We ran DFT-r2SCAN on Pb2OClF (No. 67) and found that its root-mean-square displacement of Pb along one axis at 0 K is 0.036 Å, its root-mean-square displacement of O along one axis at 0 K is 0.059 Å, its root-mean-square displacement of Cl along one axis at 0 K is 0.070 Å and its root-mean-square displacement of F along one axis at 0 K is 0.071 Å. We ran DFT-r2SCAN on TiFe4Si3 (No. 123) and found that its root-mean-square displacement of Ti along one axis at 0 K is 0.035 Å, its root-mean-square displacement of Fe along one axis at 0 K is 0.034 Å and its root-mean-square displacement of Si along one axis at 0 K is 0.043 Å. When BaAl4Sb2O12 (No. 87) is calculated with DFT-r2SCAN, the root-mean-square displacement of Ba along one axis at 0 K is 0.039 Å, the root-mean-square displacement of Al along one axis at 0 K is 0.042 Å, the root-mean-square displacement of Sb along one axis at 0 K is 0.028 Å and the root-mean-square displacement of O along one axis at 0 K is 0.050 Å. We ran r²SCAN+U+rVV10 on chromium(II) bromide (No. 12) and found that its root-mean-square displacement of Cr along one axis at 0 K is 0.054 Å and its root-mean-square displacement of Br along one axis at 0 K is 0.050 Å. We ran r²SCAN+rVV10 on Ge3AsP2 (No. 12) and found that its root-mean-square displacement of Ge along one axis at 0 K is 0.042 Å, its root-mean-square displacement of As along one axis at 0 K is 0.043 Å and its root-mean-square displacement of P along one axis at 0 K is 0.050 Å. When CH5FO4PSc (No. 19) is calculated with r²SCAN+rVV10, the root-mean-square displacement of Sc along one axis at 0 K is 0.043 Å, the root-mean-square displacement of H along one axis at 0 K is 0.153 Å, the root-mean-square displacement of C along one axis at 0 K is 0.076 Å, the root-mean-square displacement of P along one axis at 0 K is 0.046 Å, the root-mean-square displacement of O along one axis at 0 K is 0.069 Å and the root-mean-square displacement of F along one axis at 0 K is 0.066 Å. When ZnBeTe2 (No. 26) is calculated with r²SCAN+rVV10, the root-mean-square displacement of Zn along one axis at 0 K is 0.048 Å, the root-mean-square displacement of Be along one axis at 0 K is 0.071 Å and the root-mean-square displacement of Te along one axis at 0 K is 0.038 Å. When zinc cyanamide (No. 166) is calculated with DFT-r2SCAN, the root-mean-square displacement of Zn along one axis at 0 K is 0.045 Å, the root-mean-square displacement of C along one axis at 0 K is 0.056 Å and the root-mean-square displacement of N along one axis at 0 K is 0.062 Å. We ran DFT-r2SCAN on calcium thiogallate (No. 66) and found that its root-mean-square displacement of Ca along one axis at 0 K is 0.059 Å, its root-mean-square displacement of Ga along one axis at 0 K is 0.044 Å and its root-mean-square displacement of S along one axis at 0 K is 0.053 Å. We ran DFT-r2SCAN on Sr3CaRhO6 (R-3c) and found that its root-mean-square displacement of Sr along one axis at 0 K is 0.039 Å, its root-mean-square displacement of Ca along one axis at 0 K is 0.044 Å, its root-mean-square displacement of Rh along one axis at 0 K is 0.030 Å and its root-mean-square displacement of O along one axis at 0 K is 0.057 Å. When Na4CdP2 (No. 166) is calculated with r²SCAN+rVV10, the root-mean-square displacement of Na along one axis at 0 K is 0.076 Å, the root-mean-square displacement of Cd along one axis at 0 K is 0.049 Å and the root-mean-square displacement of P along one axis at 0 K is 0.058 Å. We ran DFT-r2SCAN on Cu2HgSnTeS3 (No. 8) and found that its root-mean-square displacement of Cu along one axis at 0 K is 0.055 Å, its root-mean-square displacement of Hg along one axis at 0 K is 0.045 Å, its root-mean-square displacement of Sn along one axis at 0 K is 0.039 Å, its root-mean-square displacement of Te along one axis at 0 K is 0.039 Å and its root-mean-square displacement of S along one axis at 0 K is 0.053 Å. When CaMg2SbN (No. 123) is calculated with DFT-r2SCAN, the root-mean-square displacement of Ca along one axis at 0 K is 0.046 Å, the root-mean-square displacement of Mg along one axis at 0 K is 0.062 Å, the root-mean-square displacement of Sb along one axis at 0 K is 0.039 Å and the root-mean-square displacement of N along one axis at 0 K is 0.057 Å. We ran r²SCAN+rVV10 on BaYAgSe2S (Cmcm) and found that its root-mean-square displacement of Ag along one axis at 0 K is 0.045 Å, its root-mean-square displacement of Ba along one axis at 0 K is 0.040 Å, its root-mean-square displacement of Y along one axis at 0 K is 0.040 Å, its root-mean-square displacement of Se along one axis at 0 K is 0.043 Å and its root-mean-square displacement of S along one axis at 0 K is 0.051 Å. When α-dicobalt silicide is calculated with DFT-r2SCAN, the root-mean-square displacement of Co along one axis at 0 K is 0.038 Å and the root-mean-square displacement of Si along one axis at 0 K is 0.047 Å. We ran r²SCAN+rVV10 on scandium(III) telluride (No. 148) and found that its root-mean-square displacement of Sc along one axis at 0 K is 0.049 Å and its root-mean-square displacement of Te along one axis at 0 K is 0.039 Å. We ran DFT-r2SCAN on NaTbS2 (No. 166) and found that its root-mean-square displacement of Na along one axis at 0 K is 0.072 Å, its root-mean-square displacement of Tb along one axis at 0 K is 0.035 Å and its root-mean-square displacement of S along one axis at 0 K is 0.051 Å. When Zn2CoO4 (No. 91) is calculated with r²SCAN+U, the root-mean-square displacement of Zn along one axis at 0 K is 0.041 Å, the root-mean-square displacement of Co along one axis at 0 K is 0.033 Å and the root-mean-square displacement of O along one axis at 0 K is 0.052 Å. We ran r²SCAN+rVV10 on palladium phosphide sulfide (No. 60) and found that its root-mean-square displacement of Pd along one axis at 0 K is 0.036 Å, its root-mean-square displacement of P along one axis at 0 K is 0.045 Å and its root-mean-square displacement of S along one axis at 0 K is 0.048 Å. When SrHfGeO5 (No. 15) is calculated with DFT-r2SCAN, the root-mean-square displacement of Sr along one axis at 0 K is 0.045 Å, the root-mean-square displacement of Hf along one axis at 0 K is 0.029 Å, the root-mean-square displacement of Ge along one axis at 0 K is 0.034 Å and the root-mean-square displacement of O along one axis at 0 K is 0.058 Å. When Ba2SiSe4 (No. 11) is calculated with r²SCAN+rVV10, the root-mean-square displacement of Ba along one axis at 0 K is 0.043 Å, the root-mean-square displacement of Si along one axis at 0 K is 0.049 Å and the root-mean-square displacement of Se along one axis at 0 K is 0.048 Å. When KSmPdO3 (No. 12) is calculated with DFT-r2SCAN, the root-mean-square displacement of K along one axis at 0 K is 0.058 Å, the root-mean-square displacement of Sm along one axis at 0 K is 0.033 Å, the root-mean-square displacement of Pd along one axis at 0 K is 0.033 Å and the root-mean-square displacement of O along one axis at 0 K is 0.059 Å.